Formula, Symmetry, System, Functional, Remark, ΔE_sub [eV]
C15 TaCr2, -, "point defect Nb_Cr, 1 in 16", PET-OMat-S (machine-learned potential), -, 0.74
CaAu6Si2, P4/mmm, "point defect Pt_Au (14-fold site), 1 in 24", vdW-DF-cx, doubtful: it includes the strain energy of another functional's geometry, -0.12
La3NiAl5, P31m, "point defect Sn_Al (9-fold site), 1 in 15", DFT (PBEsol), -, -0.73
ordered Sn0.25Ge0.75, Cm, "point defect Bi_Ge (site 10 of 12), 1 in 36", optB88-vdW, doubtful: it includes the strain energy of another functional's geometry, 0.66
ordered PbS0.375Se0.375Te0.25, Pm, "point defect In_Pb (site 1 of 8), 1 in 16", HSE06 hybrid DFT, -, 0.71
MnGa12, Im-3, "point defect Cu_Mn, 1 in 4", PET-OMat-S (machine-learned potential), -, 0.43
La6RhSb2, P31m, "point defect Bi_Sb, 1 in 6", optB86b-vdW, doubtful: it includes the strain energy of another functional's geometry, 0.49
LaTi3O7, P21/m, "point defect S_O (site 5 of 7), 1 in 28", HSE06 hybrid DFT, -, 3.77
ordered Ge3.5Si2.5C, R3m, "point defect Sn_Ge (site 7 of 7), 1 in 21", HSE06 hybrid DFT, -, 1.01
K4Ru2OCl10, I4/mmm, "point defect Te_Cl (1-fold site), 1 in 20", r2SCAN+D3(BJ)-ATM, doubtful: it includes the strain energy of another functional's geometry, 2.37
BaZn3Al4, P4/mmm, "point defect Si_Al, 1 in 16", DFT (PBEsol), doubtful, 0.20
InGa2AsSb2, P3m1, "point defect Zn_Ga (site 2 of 4), 1 in 12", DFT (PBEsol), doubtful, 0.31
Y4AgIn, P4/mmm, "point defect Pd_Ag, 1 in 4", r2SCAN meta-GGA, -, -1.06
phi-AgIn2, I4/mcm, "Co substituting for Ag, 1 in 8", HSE06 hybrid DFT, -, 1.16
Lu2Si2O7, C2/m, "Se substituting for O (site 3 of 3), 1 in 28", HSE06 hybrid DFT, -, 5.12
ordered GaAs0.375Sb0.625, Amm2, "point defect Se_Sb (site 3 of 4), 1 in 10", DFT-LDA, doubtful: it includes the strain energy of another functional's geometry, -0.21
Zn5SSe4, I-4, "Te substituting for Se, 1 in 16", DFT (PBEsol), -, 0.70
In3N2As, P3m1, "point defect Sn_In (site 1 of 6), 1 in 18", MACE-MPA-0 (machine-learned potential), -, 0.22
BaMgAsH, P3m1, "point defect Ge_As, 1 in 9", HSE06 hybrid DFT, doubtful: it includes the strain energy of another functional's geometry, 2.22
TaNb4VN6, R3, "point defect Ti_V, 1 in 4", r2SCAN-L, doubtful: it includes the strain energy of another functional's geometry, -1.29
In5GaP4As2, P-4m2, "point defect S_P (next to 4 In), 1 in 8", MACE-MPA-0 (machine-learned potential), -, -0.31
Ba2HgO2Br2, C2/m, "point defect Te_Br, 1 in 8", optPBE-vdW, doubtful: it includes the strain energy of another functional's geometry, 3.07
TaMoFe4, F-43m, "Re substituting for Mo, 1 in 4", r2SCAN meta-GGA, -, -0.21
ZrTi4Co, P4/mmm, "point defect W_Zr, 1 in 4", MACE-MPA-0 (machine-learned potential), -, 0.74